- intermetallic ZrCuIn in F-43m, No. 216: GAM unit cell volume (12 atoms) 252.6 Å³, volume per atom 21.05 Å³
- potassium copper fluoride KCu2F7 in Immm, No. 71: r²SCAN volume of the conventional unit cell 542.4 Å³, number of atoms in the cell 40
- H2InTiO4 in Pm, No. 6: GGA-PBE volume of the unit cell (8 atoms) 77.25 Å³
- Li2MgGeO4 in Pnma, No. 62: r²SCAN volume of the unit cell (32 atoms) 346.6 Å³
- tantalum oxide Ta2O5 in C2/m, No. 12: PET-OMat-S (machine-learned potential) unit-cell volume (14 atoms) 260.8 Å³
- GeSnO4 in Cmmm, No. 65: MACE-MPA-0 (machine-learned potential) unit-cell volume 133.5 Å³, number of formula units Z 2
- Mo2RuAg in P4mm: PET-OMAD-S (machine-learned potential) unit-cell volume (4 atoms) 61.17 Å³
- FeIr2Pd in R-3m: r²SCAN unit cell volume (hexagonal axes) 166.8 Å³, number of atoms in the cell 12, volume per atom 13.90 Å³
- lithium gold germanide Li2AuGe in F-43m, No. 216: r²SCAN volume of the conventional unit cell 235.5 Å³, number of atoms in the cell 16
- Ge7C in P3m1, No. 156: GFN1-xTB (tight binding) volume of the unit cell (16 atoms) 343.8 Å³
- intermetallic Y3Zn in P4/mmm, No. 123: rMS-RPBEl unit-cell volume 114.3 Å³, number of atoms in the cell 4
- Si3CGe2 in P3m1, No. 156: PW91 unit-cell volume (Z = 1) 108.3 Å³
- Na2(ClO4)F in Pnma, No. 62: r²SCAN unit-cell volume (32 atoms) 457.3 Å³
- intermetallic AuFe2Zn in P4/mmm, No. 123: r²SCAN conventional cell volume 55.39 Å³, number of atoms in the cell 4
- intermetallic BaSrAg8Zn2 in P-6m2, No. 187: r2SCAN+SOC conventional cell volume 259.0 Å³, number of formula units Z 1
- intermetallic Nb2Ru2Al in C2/m, No. 12: PET-OMat-S (machine-learned potential) unit cell volume 166.0 Å³, number of atoms in the cell 10
- barium hafnium vanadium oxide BaHfV2O8 in P-3m1, No. 164: r²SCAN unit-cell volume 199.1 Å³, number of atoms in the cell 12, volume per atom 16.59 Å³
- BCN in Cc, No. 9: r²SCAN unit cell volume (Z = 16) 446.4 Å³, volume per atom 9.300 Å³
- InAl3AsSb3 in R3m: r²SCAN unit cell volume (hexagonal axes) 698.5 Å³, number of atoms in the cell 24
- lead silicide PbSi2 in P3m1, No. 156: GGA-PBE conventional cell volume (Z = 2) 162.2 Å³
- cadmium thorium bromide CdThBr6 in P-31c, No. 163: r2SCAN+rVV10 cell volume 540.5 Å³, number of formula units Z 2
- potassium molybdenum bromide KMoBr4 in Cmcm, No. 63: r2SCAN+rVV10 unit-cell volume (24 atoms) 757.0 Å³
- KCdTlCl6 in P312: MS-PBEl cell volume V 293.8 Å³, number of formula units Z 1
- IrAuIn2 in Pmmm: SOGGA unit cell volume (4 atoms) 70.79 Å³, volume per atom 17.70 Å³